DFT results

## wurtzite-derived Mg<sub>2</sub>N<sub>3</sub>P
r2SCAN results
switching barrier upper bound: 204 meV/atom
polar well depth upper bound: 204 meV/atom
ideal switching field upper bound: 55.8 MV/cm
non-polar reference's energy above the crystal: 204 meV/atom

## AlAuTe<sub>2</sub> (space group Cc, #9)
r2SCAN+rVV10 results
switching barrier upper bound: 29.1 meV/atom
polar well depth upper bound: -37.1 meV/atom
non-polar reference's energy above the crystal: 20.9 meV/atom